Al2AsB2P3 (P3m1), +4.5% shear strain between [0001] and [11-20]
functional: GGA-PBEsol
electronic density of states near the Fermi level (within about 0.2 eV): 0.087 states/eV per atom
strain energy per atom: 3.942 meV per atom
τ_shear: 1.709 GPa

Ba2IrS6Sr (Fm-3m)
functional: r2SCAN+SOC
remark: doubtful: a missing or small moment may come from starting with too little spin, or none
electronic density of states near the Fermi level (within about 0.2 eV): 1.145 states/eV per atom

cobalt distannide (I4/mcm), +2.4% uniaxial strain along [100], other dimensions held
functional: LDA+SOC
electronic density of states near the Fermi level (within about 0.2 eV): 0.520 states/eV per atom

TiV2NiSi2 (R-3m)
functional: LDA
electronic density of states near the Fermi level (within about 0.2 eV): 1.139 states/eV per atom